Simulation summary

When rock-salt CaO (space group Fm-3m) is calculated with DFT-PBE, the unit cell volume is 112.6 Å³ and the number of atoms in the cell is 8.
When orthorhombic ordered Nb0.75Ta0.25O2 (space group C222) is calculated with PET-OMAD-S (machine-learned potential), the unit cell volume is 284.0 Å³ and the number of atoms in the cell is 24.
We ran DFT-PBEsol on CuGaS2 (space group R3m) and found that its unit cell volume (hexagonal axes, Z = 3) is 225.1 Å³.
We ran HSE12 on orthorhombic Hf2Mo (space group Cmcm) and found that its unit cell volume (12 atoms) is 240.8 Å³.
We ran r2SCAN+rVV10 on triclinic K4Pd(PO4)2 (space group P-1) and found that its unit cell volume (Z = 1) is 217.5 Å³ and its volume per atom is 14.50 Å³.
When trigonal Ag2CuAl6 (space group P-3m1) is calculated with rVV10, the unit cell volume (9 atoms) is 164.4 Å³.
When cesium silver antimony chloride double perovskite (space group Fm-3m) is calculated with BLYP, the unit cell volume (Z = 4) is 1372 Å³.
We ran DFT-PBE on rhombohedral LaYCo2O6 (space group R32) and found that its unit cell volume (hexagonal axes, Z = 3) is 326.4 Å³ and its volume per atom is 10.88 Å³.
When hexagonal Pd5Pt (space group P-62m) is calculated with PET-OMat-S (machine-learned potential), the unit cell volume is 92.33 Å³ and the number of atoms in the cell is 6.
We ran DFT-PBE on L12 yttrium trialuminide (space group Pm-3m) and found that its unit cell volume is 77.41 Å³ and its number of atoms in the cell is 4.
When rhombohedral CdInSeI (space group R3m) is calculated with r2SCAN+rVV10, the unit cell volume (hexagonal axes) is 398.8 Å³ and the number of atoms in the cell is 12.
We ran r2SCAN+U on tetragonal CuFeBr4 (space group P-42c) and found that its unit cell volume (12 atoms) is 352.7 Å³.
When Zn6SnSe7 (space group I4/mmm) is calculated with DFT-PBE, the unit cell volume (Z = 2) is 576.7 Å³.
We ran DFT (r2SCAN) on orthorhombic Li5Hg6Ga (space group Cmmm) and found that its unit cell volume is 440.6 Å³ and its number of atoms in the cell is 24.
When rhombohedral SnSi4CGe4 (space group R3m) is calculated with MACE-MPA-0 (machine-learned potential), the unit cell volume (hexagonal axes, 30 atoms) is 621.6 Å³ and the volume per atom is 20.72 Å³.
When monoclinic C2H12B2N2 (space group P2_1/c) is calculated with DFT (LDA), the unit cell volume is 233.3 Å³, the number of formula units Z is 2 and the volume per atom is 6.481 Å³.